Calculated properties

- Hf₂MnCdC in P4/mmm, tetragonal: HSE12s (remark: doubtful: a missing or small moment may come from starting with too little spin, or none) mean density of states in a window of roughly ±0.4 eV centred on E_F 0.329 states/eV per atom
- Ir₃NiSi₂ in Ibam, orthorhombic: r²SCAN mean density of states in a window of roughly ±0.4 eV centred on E_F 0.601 states/eV per atom, E − E(P4̄m2 ordering) 13.94 meV/atom
- Pt₃Pd₂In in Fddd, orthorhombic, -3% (001) biaxial strain, out-of-plane dimension fixed: GGA-PBEsol mean density of states in a window of roughly ±0.4 eV centred on E_F 0.788 states/eV per atom, average in-plane stress (σ_xx + σ_yy)/2 (tensile > 0) -17.55 GPa
- Mg₃Y₃AgCuZn in P3, trigonal, Zn-site Sn, substituted fraction x = 1/6: GGA-PBEsol mean density of states in a window of roughly ±0.4 eV centred on E_F 0.816 states/eV per atom
- IrGa₄Al in I4/mcm, tetragonal, -3.6% (001) biaxial strain, out-of-plane dimension fixed: r²SCAN (remark: doubtful: the average over energy may be far from the value at the Fermi level itself, and can even change the other way) mean density of states in a window of roughly ±0.4 eV centred on E_F 0.346 states/eV per atom
- CaPd6Cu6 in C2/m: r²SCAN mean density of states in a window of roughly ±0.4 eV centred on E_F 0.334 states/eV per atom
- MgScGa₆ in P4/mmm, tetragonal, Ga-site Cd (site 1 of 2), substituted fraction x = 1/24: HSE06 mean density of states in a window of roughly ±0.4 eV centred on E_F 0.342 states/eV per atom
- In₄NP₂Sb in P3m1, trigonal, P3m1-ordered, unlike-pair fraction 20%: r²SCAN mean density of states in a window of roughly ±0.4 eV centred on E_F 0.115 states/eV per atom, total energy with respect to the P3m1 configuration with 40% unlike-atom pairs -0.313 meV/atom